Calculated properties

NbPS [Immm, No. 71] / HSE06 / cell volume V (Z = 4) 192.2 Å³
CdZnSeTe [Pmm2] / LDA / volume of the unit cell 107.0 Å³ / number of atoms in the cell 4
GaIn4AsP4 [R3m, No. 160] / PBEsol / volume of the conventional unit cell (hexagonal axes) 745.9 Å³ / number of atoms in the cell 30
AlMn2Ta [Fm-3m, No. 225] / PBEsol / unit cell volume 208.3 Å³ / number of atoms in the cell 16